Computed values

## Ti2ZrTe in Cmcm
r²SCAN results
ρλ along the worst axis: 30.5 ×10⁻¹⁶ Ω m²

## Zr8O3N2 in C2/m
r²SCAN results
ρλ along the worst axis: 52.6 ×10⁻¹⁶ Ω m²